YNbSi [P4/nmm] was studied in r2SCAN, where its magnetization M equals 0.22 μB/atom.
Within r2SCAN, La2Ni3Sb4 [P-4m2] is found to have an ω_p of 3.47 eV, a Fermi-surface rms average of v_F of 4.94 ×10⁵ m/s, a ρ·λ of 21.5 ×10⁻¹⁶ Ω m², an ω_p,min of 3.04 eV, a largest principal plasma frequency of 3.66 eV and a best-axis ρλ of 19.3 ×10⁻¹⁶ Ω m².
A vacancy on the hydrogen sublattice (VH) in K2MgH4 [I4/mmm] (atomic position 4e: 0, 0, 0.15) was studied in r2SCAN with HSE06 band edges, where its PL band width W(300 K) for hole capture by the 0 state equals 0.65 eV.
Ta4GaGe [P4/mcc] was studied in r2SCAN (remark: metallic, and in good metals electrons carry most of the heat), where its B/G equals 1.75, its longitudinal sound velocity v_L equals 5.08 km s⁻¹, its transverse acoustic velocity equals 2.90 km s⁻¹, its mean sound velocity v_m equals 3.22 km s⁻¹, its T_Debye equals 375 K and its minimum phonon thermal conductivity equals 0.93 W/(m·K).
A (110) slab of TiPt2 [Immm] was studied in r2SCAN, where its E_vac − E_F equals 4.72 eV.
Within r2SCAN+rVV10, FrKTe4 [P4/mmm] is found to have an ω_p of 6.58 eV, a Fermi-surface rms average of v_F of 15.7 ×10⁵ m/s, a ρ·λ of 18.7 ×10⁻¹⁶ Ω m², an ω_p,min of 0.38 eV, a largest principal plasma frequency of 8.05 eV and a best-axis ρλ of 12.5 ×10⁻¹⁶ Ω m².
CrF3 [R-3c] was studied in r2SCAN, where its formation energy from the elements equals -3.10 eV atom⁻¹. Measurements on it find a formation enthalpy of -266 kcal/mol (298 K).
Within GW (G₀W₀@PBE), Li2TlAsI6 [R-3] is found to have a theoretical E_g of 2.90 eV.